Calculations on β-molybdenum diboride (T = 300 K) with r2SCAN yield a phonon frequency below which 50% of the heat is carried of 126 cm^-1 and a phonon frequency below which 90% of the heat is carried of 196 cm^-1. With r2SCAN, we obtain for ReAlGe [I4mm] (T = 600 K) a phonon frequency below which 50% of the heat is carried of 105 cm^-1 and a phonon frequency below which 90% of the heat is carried of 157 cm^-1.